tetragonal Ga<sub>2</sub>AuPtSr (space group P4/nmm) by DFT (r2SCAN) => energy above hull 26 meV/atom, cohesive energy 4.09 eV/atom, states at Fermi level 0.48 per eV per atom, unenhanced Sommerfeld coefficient 5.60 mJ/(mol K²), density 10.02 g/cm³, formation energy with spin-orbit coupling -0.774 eV/atom
tetragonal IrLaCN (space group P4/nmm) by DFT (r2SCAN) => energy above hull 192 meV/atom, cohesive energy 6.47 eV/atom, states at Fermi level 0.26 per eV per atom, unenhanced Sommerfeld coefficient 2.48 mJ/(mol K²), density 10.74 g/cm³, formation energy with spin-orbit coupling -0.600 eV/atom
rhombohedral TcAg<sub>6</sub>Cl<sub>12</sub> (space group R-3) by r²SCAN+rVV10 => energy above hull 14 meV/atom, cohesive energy 2.93 eV/atom, states at Fermi level 0.27 per eV per atom, unenhanced Sommerfeld coefficient 12.0 mJ/(mol K²), density 4.49 g/cm³
LaRu2AsN (space group Cmcm) by DFT (r2SCAN) => energy above hull 27 meV/atom, cohesive energy 5.59 eV/atom, states at Fermi level 0.48 per eV per atom, unenhanced Sommerfeld coefficient 5.65 mJ/(mol K²), density 8.83 g/cm³
tetragonal BiPt<sub>4</sub>Sr<sub>2</sub>As<sub>3</sub> (space group P-4m2) by DFT (r2SCAN) => energy above hull 130 meV/atom, cohesive energy 4.45 eV/atom, states at Fermi level 0.47 per eV per atom, unenhanced Sommerfeld coefficient 11.0 mJ/(mol K²), density 10.8 g/cm³, formation energy with spin-orbit coupling -0.695 eV/atom
tetragonal Ga<sub>4</sub>V<sub>2</sub>Zr (space group I4/mmm) by DFT (r2SCAN) => energy above hull 0.0 meV/atom, cohesive energy 4.27 eV/atom, states at Fermi level 0.17 per eV per atom, unenhanced Sommerfeld coefficient 2.87 mJ/(mol K²), density 7.21 g/cm³
hexagonal Al<sub>3</sub>CoSc<sub>2</sub> (space group P6<sub>3</sub>/mmc) by DFT (r2SCAN) => energy above hull 0.0 meV/atom, cohesive energy 4.46 eV/atom, states at Fermi level 0.23 per eV per atom, unenhanced Sommerfeld coefficient 3.18 mJ/(mol K²), density 3.85 g/cm³
tetragonal RhTi<sub>2</sub>Hf (space group P4/mmm) by DFT (r2SCAN) => energy above hull 85 meV/atom, cohesive energy 5.71 eV/atom, states at Fermi level 1.11 per eV per atom, unenhanced Sommerfeld coefficient 10.44 mJ/(mol K²), density 9.22 g/cm³, formation energy with spin-orbit coupling -0.425 eV/atom
tetragonal GaPdRhMn (space group I-4m2) by DFT (r2SCAN) => energy above hull 7 meV/atom, cohesive energy 4.55 eV/atom, states at Fermi level 0.15 per eV per atom, unenhanced Sommerfeld coefficient 1.36 mJ/(mol K²), density 9.85 g/cm³
cubic EuLiRb<sub>2</sub>I<sub>6</sub> (space group Fm-3m) by r²SCAN+rVV10 => energy above hull 60 meV/atom, cohesive energy 2.93 eV/atom, states at Fermi level 0.65 per eV per atom, unenhanced Sommerfeld coefficient 15.4 mJ/(mol K²), density 4.30 g/cm³, formation energy with spin-orbit coupling -1.484 eV/atom
rhombohedral TaSc<sub>6</sub>O<sub>12</sub> (space group R-3) by DFT (r2SCAN) => energy above hull 67 meV/atom, cohesive energy 7.06 eV/atom, states at Fermi level 0.43 per eV per atom, unenhanced Sommerfeld coefficient 19.2 mJ/(mol K²), density 4.91 g/cm³, formation energy with spin-orbit coupling -3.571 eV/atom
TlBa2Cu2AmO7 (space group Pmm2) by DFT (r2SCAN) => energy above hull 31 meV/atom, cohesive energy 4.75 eV/atom, states at Fermi level 0.19 per eV per atom, unenhanced Sommerfeld coefficient 5.9 mJ/(mol K²), density 8.37 g/cm³, formation energy with spin-orbit coupling -1.981 eV/atom
tetragonal Sn<sub>4</sub>CuPt<sub>3</sub>Sr<sub>2</sub> (space group P-4m2) by DFT (r2SCAN) => energy above hull 17 meV/atom, cohesive energy 4.50 eV/atom, states at Fermi level 0.42 per eV per atom, unenhanced Sommerfeld coefficient 9.8 mJ/(mol K²), density 9.39 g/cm³, formation energy with spin-orbit coupling -0.718 eV/atom
tetragonal Mg<sub>4</sub>SrGe<sub>2</sub> (space group P4<sub>2</sub>/mnm) by DFT (r2SCAN) => energy above hull 34 meV/atom, cohesive energy 2.73 eV/atom, states at Fermi level 0.33 per eV per atom, unenhanced Sommerfeld coefficient 5.46 mJ/(mol K²), density 3.41 g/cm³
tetragonal RuTiZr (space group P4/nmm) by DFT (r2SCAN) => energy above hull 93 meV/atom, cohesive energy 6.02 eV/atom, states at Fermi level 0.95 per eV per atom, unenhanced Sommerfeld coefficient 6.75 mJ/(mol K²), density 7.76 g/cm³
Ni3Rh3S8 (space group R-3m) by DFT (r2SCAN) => energy above hull 0.0 meV/atom, cohesive energy 4.42 eV/atom, states at Fermi level 0.50 per eV per atom, unenhanced Sommerfeld coefficient 16.4 mJ/(mol K²), density 5.50 g/cm³